crystal, symmetry, theory, result
cubic NiBiSe (nickel bismuth selenide), P213, PET-OMAD-S (machine-learned potential), arithmetic mean of the Voigt and Reuss shear moduli 42.83 GPa; Young's modulus (Voigt–Reuss–Hill average) 111.6 GPa; second-order elastic constant C11 159.2 GPa; second-order elastic constant C12 62.32 GPa; second-order elastic constant C44 39.45 GPa; VRH Poisson's ratio 0.303
Li4BrCl3, Pm-3m, r2SCAN, cell volume per atom 17.7 Å³/atom